DFT-PBEsol run on Nb-W-Al compound Nb4WAl (C2/m, No. 12) finished: unit cell volume (Z = 2) = 203.9 Å³
DFT-PBEsol run on SnSi2Ge3 (Imm2, No. 44) finished: unit cell volume (12 atoms) = 282.0 Å³, volume per atom = 23.50 Å³
DFT (r2SCAN) run on Ta-Cr-Mo compound Ta2CrMo (P4/mmm, No. 123) finished: volume of the unit cell = 62.80 Å³, number of formula units Z = 1, volume per atom = 15.70 Å³
rev-vdW-DF2 run on MoSeTe (P6_3mc, No. 186) finished: unit cell volume = 136.5 Å³, number of atoms in the cell = 6
DFT (r2SCAN) run on strontium cobalt ruthenium arsenide (SrCoRuAs2) (I-4m2, No. 119) finished: unit cell volume (Z = 2) = 190.9 Å³
DFT-PBE run on SiZrO4 (R-3m, No. 166) finished: unit cell volume (hexagonal axes, 18 atoms) = 175.1 Å³
rigid-ion Morse (force field) run on SnZr2SiO8 (P-1, No. 2) finished: cell volume V = 136.8 Å³, number of formula units Z = 1
PBE+U run on gadolinium praseodymium tantalum carbide (Gd2PrTa2C6) (I4/mmm, No. 139) finished: volume of the unit cell = 352.9 Å³, number of formula units Z = 2, volume per atom = 16.04 Å³